Within DFT-r2SCAN, Ag2GaBS4 (space group I-4) (T = 300 K) is found to have an a-axis phonon thermal conductivity κ_ph of 1.0 W/(m·K), a lattice thermal conductivity along [010] of 1.0 W/(m·K) and a κ_L,c of 0.79 W/(m·K).
Within DFT-r2SCAN, Ba4AgSb3O12 (space group Im-3m) (T = 300 K) is found to have a κ_L of 1.6 W/(m·K), a monoisotopic lattice thermal conductivity of 1.7 W/(m·K), a lattice thermal conductivity including grain-boundary scattering (100 nm grains) of 1.5 W/(m·K), a thermal diffusivity α (lattice only) of 0.69 mm²/s, an isochoric volumetric heat capacity of 2.37 MJ/(m³ K) and a heat-capacity-weighted anharmonic phonon linewidth as a percentage of frequency of 5.9.
Within r2SCAN+rVV10, ZnIn2Se4 (space group P-42m) (at 300 K) is found to have a κ_L of 6.1 W/(m·K), a monoisotopic lattice thermal conductivity of 6.2 W/(m·K), a lattice thermal conductivity including grain-boundary scattering (100 nm grains) of 3.4 W/(m·K), a thermal diffusivity α (lattice only) of 4.1 mm²/s, an isochoric volumetric heat capacity of 1.48 MJ/(m³ K) and a heat-capacity-weighted anharmonic phonon linewidth as a percentage of frequency of 0.93.
Within r2SCAN+U, NiAs2O4 (space group P42/mbc) (at 300 K) is found to have an a-axis phonon thermal conductivity κ_ph of 5.4 W/(m·K), a lattice thermal conductivity along [010] of 5.4 W/(m·K) and a κ_L,c of 9.9 W/(m·K).